DFT results

- Fe4F13 (R3): r²SCAN+U bulk modulus B 24 GPa
- BaSn2Te3 (P-3m1): r²SCAN+rVV10 bulk modulus B 41 GPa
- Cu6Fe2SnS8 (P-4m2): DFT-r2SCAN bulk modulus B 76 GPa
- fcc Pa: DFT-r2SCAN bulk modulus B 98 GPa [lab value: Pa (Pa-I, body-centered tetragonal, I4/mmm): bulk modulus 118 GPa (298 K, isothermal, Birch-Murnaghan fit, high-pressure X-ray diffraction)]
- Au2MnAl (P4/mmm): DFT-r2SCAN bulk modulus B 133 GPa
- InSnO2 (C2/m, No. 12): DFT-PBEsol bulk modulus B 115 GPa
- RhSe4 (P21/c, No. 14): r²SCAN+rVV10 bulk modulus B 39 GPa
- CsFe2P5O16 (Pc, No. 7): r²SCAN+U bulk modulus B 51 GPa
- Bi2Sb2Te3 (R-3m, No. 166): r²SCAN+rVV10 bulk modulus B 35 GPa
- TaAu2 (P6/mmm, No. 191): DFT-PBEsol bulk modulus B 216 GPa
- LiHfIrSn (F-43m): BLYP bulk modulus B 135 GPa
- NdTeCl (P4/nmm, No. 129): r²SCAN+rVV10 bulk modulus B 67 GPa